r2SCAN gives Fe$_{4}$IrTi$_{5}$ in P4/mmm, No. 123 a net magnetization of 0.2 μB/atom.
r2SCAN+rVV10 gives AsMg$_{3}$P$_{2}$Y in P6$_{3}$/mmc, No. 194 a net magnetization of 0.0 μB/atom.
r2SCAN gives AgF$_{6}$MgNa$_{2}$ in P2$_{1}$/c, No. 14 a net magnetization of 0.0 μB/atom.
r2SCAN+rVV10 predicts that Sc2HfS4 in C2/m has a net magnetization of 0.0 μB/atom.
r2SCAN+rVV10 gives Mg3O2(OH)2 in P-3m1 a net magnetization of 0.0 μB/atom.
r2SCAN+rVV10 gives ordered ZnTe$_{0.75}$S$_{0.25}$ in P$\bar{4}$3m, No. 215 a net magnetization of 0.0 μB/atom.
v2-sregTM gives Fe$_{2}$SnTi in Fm$\bar{3}$m, No. 225 (in the unit cell of TiRu$_{2}$Sn) (remark: doubtful) a net magnetization of 0.7 μB/atom.
LDA predicts that ordered CoAl$_{0.5}$In$_{0.5}$ in P$\bar{3}$m1, No. 164 (in the unit cell of Rh$_{2}$AlIn) has a net magnetization of 0.1 μB/atom.
r2SCAN+U predicts that GeO$_{4}$Sr$_{2}$ in I4/mmm, No. 139 has a net magnetization of 0.0 μB/atom.
r2SCAN+rVV10 gives GeNa$_{2}$S$_{3}$ in P2$_{1}$/c, No. 14 a net magnetization of 0.0 μB/atom.
r2SCAN+U+rVV10 predicts that Br$_{6}$PuV in C2/m, No. 12 has a net magnetization of 0.9 μB/atom.
r2SCAN predicts that ordered CeSn$_{0.75}$Si$_{0.25}$ in Pm, No. 6 has a net magnetization of 0.0 μB/atom.